First-principles data

Ba2AuBi (Fm-3m)
functional: HSE06
theoretical band-gap energy: 0.8 eV

RbK2CdBr5 (I4/mcm)
functional: r2SCAN+rVV10
energy separation between the two highest valence bands: 0.11 eV

La3Au3Zn8 (C2/m)
functional: r²SCAN
shortest Zn–Zn bond length: 2.58 Å
NN Au–Zn separation: 2.65 Å
NN La–Zn separation: 3.11 Å

Ni5CuGa4 (P4/mmm), -0.8% isotropic strain within the (001) plane
functional: SOGGA
theoretical band-gap energy: 0.0 eV

AlB2-type MgB2 (P6/mmm)
functional: BLYP
N(E) within ~0.2 eV of EF: 0.240 states/eV per atom
mean Fermi velocity ⟨vF⟩: 7.977 10⁵ m/s

Pb5ZrTi4O15 (Cmm2)
functional: r²SCAN
remark: signs depend on the cell's orientation
lattice contribution to the linear electro-optic coefficient r51: 16.8 pm/V
lattice contribution to the linear electro-optic coefficient r42: 15.9 pm/V
lattice contribution to the linear electro-optic coefficient r13: 5.89 pm/V
lattice contribution to the linear electro-optic coefficient r23: 5.85 pm/V
lattice contribution to the linear electro-optic coefficient r33: 3.59 pm/V

Sr3Mn2NbO9 (P-3m1)
functional: r2SCAN+U shifted to the HSE06 gap
theoretical energy difference ΔE (absorption onset minus band gap): 0.21 eV
direct-transition absorption onset at α = 10 × 10⁴ cm⁻¹: 1.95 eV
maximum theoretical PV efficiency for a 0.5-micrometer-thick absorber (direct absorption only): 23.1 %

P4mm PbTiO3(100) on P4/nmm ThOSe(001)
functional: r2SCAN+rVV10
interfacial work of separation: 0.67 J/m2
shortest interatomic distance across the interface: 2.80 Å
interface dipole barrier: 0.69 eV

LaSc3Al8 (R3m)
functional: r²SCAN
modulus of rigidity: 62.3 GPa
Young's modulus: 150 GPa
lateral contraction ratio ν: 0.21
density ρ: 3.53 g/cm^3
bulk modulus −V(∂P/∂V): 85.5 GPa
universal anisotropy: 0.07

cubic CaSe (100) with a tetragonal Ba3In2O6 (001) overlayer, coincidence cell 2
functional: r2SCAN+rVV10 with HSE06 band edges
hole barrier from Ba3In2O6 into CaSe: -1.51 eV
electron barrier from CaSe into Ba3In2O6: -2.24 eV

ScGa7N8 (Cm)
functional: r²SCAN
remark: signs depend on the cell's orientation
lattice contribution to the linear electro-optic coefficient r42: -0.31 pm/V
lattice contribution to the linear electro-optic coefficient r23: -0.31 pm/V
lattice contribution to the linear electro-optic coefficient r33: 0.32 pm/V
lattice contribution to the linear electro-optic coefficient r53: -0.22 pm/V
lattice contribution to the linear electro-optic coefficient r62: -0.22 pm/V
lattice contribution to the linear electro-optic coefficient r31: -0.35 pm/V

LiTaOsSi (F-43m)
functional: r²SCAN
average volume per atom: 14 Å³/atom

La3Cu3Bi4 (I-43d), point defect V(La), in the growth environment that most promotes this defect
functional: r2SCAN+rVV10 with HSE06 band edges
formation energy in the 0 charge state with the Fermi level at the valence band maximum: 2.54 eV
formation energy in the -1 charge state with the Fermi level at the valence band maximum: 2.60 eV
formation energy in the -2 charge state with the Fermi level at the valence band maximum: 2.77 eV
formation energy in the -3 charge state with the Fermi level at the valence band maximum: 3.00 eV

HfI4 (C2/c)
functional: HSE06
theoretical band-gap energy: 2.9 eV

MgZn2WAs4 (I-42m)
functional: MACE-MPA-0 (machine-learned potential)
remark: without LO-TO splitting
maximum zone-center phonon frequency (no LO-TO splitting): 252 cm⁻¹

W2O2(PO4)(P2O7) (P-1)
functional: r2SCAN+U
a-axis hole mass mh,a: 1.7 m_e